First-principles data

* NiTiTe2 (Pmna): r²SCAN+rVV10 vertical distance between the top and bottom atoms of a layer 4.55 Å, centre-to-centre layer separation in the crystal 7.28 Å, closest interlayer contact distance 3.96 Å
* NpSbBr6 (C2): r²SCAN+rVV10 vertical distance between the top and bottom atoms of a layer 3.27 Å, centre-to-centre layer separation in the crystal 6.28 Å, closest interlayer contact distance 3.87 Å
* GaRhSe3 (P21/m): r²SCAN+rVV10 vertical distance between the top and bottom atoms of a layer 6.83 Å, centre-to-centre layer separation in the crystal 9.57 Å, closest interlayer contact distance 3.68 Å
* Ca2SeBr2 (P-3m1): r²SCAN+rVV10 vertical distance between the top and bottom atoms of a layer 6.56 Å, lattice strain on going from bulk to free-standing monolayer -0.2 %, centre-to-centre layer separation in the crystal 9.66 Å, closest interlayer contact distance 3.96 Å
* Ta3NbTe8 (R-3m): r²SCAN+rVV10 vertical distance between the top and bottom atoms of a layer 3.62 Å, centre-to-centre layer separation in the crystal 7.04 Å, closest interlayer contact distance 4.02 Å